[r2SCAN] Cu3Ga2Ni4 (space group P-3m1, no. 164): unscreened Drude plasma energy = 5.25 eV, smallest principal Drude plasma energy ħω_p = 3.62 eV, lowest-energy plasmon = 14.96 eV, localized surface plasmon resonance quality factor −ε1/ε2 at 633 nm = 0.48, solar absorptance at zero transmittance = 35 %, daylight transmittance of a 10 nm film = 33 %